Simulation summary

formula & symmetry & method & E(trial's own order) − E(lowest order found, collinear or not) [meV per magnetic atom] & energy gain of noncollinear order at fixed geometry [meV per magnetic atom] & ∠(S$_i$, S$_j$) for the closest spins that are neither parallel nor antiparallel [degrees] & energy lowering from the most stable collinear to a non-collinear spin structure [meV per magnetic atom] & energy gain of noncoplanar order over the lowest coplanar or collinear state [meV per magnetic atom] & stabilization energy of the lowest collinear or noncollinear state relative to the ferromagnet [meV per magnetic atom] \\
\hline
cuprous ferrite (CuFeO$_2$) & P3m1, trigonal & r2SCAN+U & 10.5 & 12.6 & 120 & 10.5 & 0.0 & 126 \\
Fe$_3$O$_9$Rh$_2$Sc & P6$_3$/mcm, hexagonal & r2SCAN+U & 20.0 & 22.2 & 120 & 19.4 & 0.0 & 273 \\